Computed values

Formula; Symmetry; System; Method; Result
AgMg2InS4; Pmn21; temperature: 300; HSE; lattice thermal conductivity along c at 300 K by the Boltzmann equation in HSE06 2.87 W/(m K)
trigonal MgCa2S3; P-3m1; -; r²SCAN; "electronic permittivity 4.75; ionic permittivity 7.57; refractive index 2.18; birefringence 0.005; reflectance below the gap 0.138; electronic polarisability 16.9 Å³ per formula unit"